Compound & Symmetry & System & Functional & Remark & Result \\
\hline
Ba(OH)₂·H₂O & Pmc2₁ & p-type conduction & HSE06 + spin-orbit coupling & - & Seebeck coefficient at 600 K (doping 1e+18 per cm³) 832 μV/K; Seebeck coefficient at 600 K (doping 1e+19 per cm³) 634 μV/K; Seebeck coefficient at 600 K (doping 1e+20 per cm³) 436 μV/K; Seebeck coefficient at 600 K (doping 1e+21 per cm³) 244 μV/K \\
Sr₂PbO₄ & Pbam & mobile electrons & r²SCAN + spin-orbit coupling & - & Seebeck coefficient at 600 K (doping 1e+18 per cm³) -469 μV/K; Seebeck coefficient at 600 K (doping 1e+19 per cm³) -275 μV/K; Seebeck coefficient at 600 K (doping 1e+20 per cm³) -109 μV/K \\
Bi2Ge2Te5 & R3m & electrons & r²SCAN + spin-orbit coupling & The undoped crystal's own electrons and holes change the coefficient by 10 μV/K or more up to 10²⁰ per cm³ at 300 K, up to 10²⁰ at 600 K and up to 10²¹ at 900 K, and the second set's often at heavier doping and lower temperature too. Those values, of which some even have their sign reversed, hang on the overlap, and on giving electrons and holes the same relaxation time. r2SCAN can close a real gap. HSE06 gives these bands no gap & Seebeck coefficient at 600 K (doping 1e+18 per cm³) -5 μV/K; Seebeck coefficient at 600 K (doping 1e+19 per cm³) -10 μV/K; Seebeck coefficient at 600 K (doping 1e+20 per cm³) -68 μV/K; Seebeck coefficient at 600 K (doping 1e+21 per cm³) -86 μV/K \\
BaLa₂O₄ & Fd3̄m & mobile electrons & HSE06 + spin-orbit coupling & - & Seebeck coefficient at 600 K (doping 1e+18 per cm³) -500 μV/K; Seebeck coefficient at 600 K (doping 1e+19 per cm³) -305 μV/K; Seebeck coefficient at 600 K (doping 1e+20 per cm³) -138 μV/K; Seebeck coefficient at 600 K (doping 1e+21 per cm³) -76 μV/K \\
Lu₂Ge₂O₇ & P4₁2₁2 & mobile electrons & r²SCAN + spin-orbit coupling & - & Seebeck coefficient at 600 K (doping 1e+18 per cm³) -472 μV/K; Seebeck coefficient at 600 K (doping 1e+19 per cm³) -277 μV/K; Seebeck coefficient at 600 K (doping 1e+20 per cm³) -110 μV/K \\
zinc-blende CdSe & F-43m & holes & r²SCAN + spin-orbit coupling & The undoped crystal's own electrons and holes change the coefficient by 10 μV/K or more up to 10¹⁸ per cm³ at 900 K, and the second set's often at heavier doping and lower temperature too. Those values hang on the gap, and on giving electrons and holes the same relaxation time. r2SCAN usually makes a gap too narrow. HSE06 gives these bands a gap of 1.39 eV & Seebeck coefficient at 600 K (doping 1e+18 per cm³) 612 μV/K; Seebeck coefficient at 600 K (doping 1e+19 per cm³) 414 μV/K; Seebeck coefficient at 600 K (doping 1e+20 per cm³) 227 μV/K; Seebeck coefficient at 600 K (doping 1e+21 per cm³) 97 μV/K \\
CdIn₂GeN₄ & I4̄2m & p-type conduction & HSE06 + spin-orbit coupling & - & Seebeck coefficient at 600 K (doping 1e+18 per cm³) 760 μV/K; Seebeck coefficient at 600 K (doping 1e+19 per cm³) 562 μV/K; Seebeck coefficient at 600 K (doping 1e+20 per cm³) 369 μV/K; Seebeck coefficient at 600 K (doping 1e+21 per cm³) 192 μV/K \\
Mg2TaN3 & Cmc21 & holes & HSE06 + spin-orbit coupling & - & Seebeck coefficient at 600 K (doping 1e+18 per cm³) 770 μV/K; Seebeck coefficient at 600 K (doping 1e+19 per cm³) 572 μV/K; Seebeck coefficient at 600 K (doping 1e+20 per cm³) 375 μV/K; Seebeck coefficient at 600 K (doping 1e+21 per cm³) 184 μV/K \\
ZnScGaO₄ & R3m & mobile electrons & HSE06 + spin-orbit coupling & - & Seebeck coefficient at 600 K (doping 1e+18 per cm³) -456 μV/K; Seebeck coefficient at 600 K (doping 1e+19 per cm³) -262 μV/K; Seebeck coefficient at 600 K (doping 1e+20 per cm³) -100 μV/K \\
Ag₂CdSiSeS₃ & Cm & mobile electrons & HSE06 + spin-orbit coupling & - & Seebeck coefficient at 600 K (doping 1e+18 per cm³) -384 μV/K; Seebeck coefficient at 600 K (doping 1e+19 per cm³) -196 μV/K; Seebeck coefficient at 600 K (doping 1e+20 per cm³) -63 μV/K \\
Cd₄SeS₃ & R3m & mobile electrons & HSE06 + spin-orbit coupling & - & Seebeck coefficient at 600 K (doping 1e+18 per cm³) -349 μV/K; Seebeck coefficient at 600 K (doping 1e+19 per cm³) -166 μV/K; Seebeck coefficient at 600 K (doping 1e+20 per cm³) -51 μV/K \\
Sc₂O₃ & R3̄c & mobile electrons & r²SCAN + spin-orbit coupling & - & Seebeck coefficient at 600 K (doping 1e+18 per cm³) -837 μV/K; Seebeck coefficient at 600 K (doping 1e+19 per cm³) -639 μV/K; Seebeck coefficient at 600 K (doping 1e+20 per cm³) -441 μV/K; Seebeck coefficient at 600 K (doping 1e+21 per cm³) -246 μV/K \\